Simulation summary

Q: What does r²SCAN+rVV10 with independent particles and HSE06's gap, at 589 nm give for SiTeS (space group C2/m)?
A: The birefringence at 589 nm (if below the direct band gap) is 0.612 and the real part of the refractive index at 589 nm (provided the direct gap exceeds the photon energy) is 2.65.

Task: estimate the r²SCAN with independent particles and G0W0's gap, at 589 nm result for LiAu (space group F-43m).
Answer: birefringence at 589 nm (if below the direct band gap) 0.000 and real part of the refractive index at 589 nm (provided the direct gap exceeds the photon energy) 2.64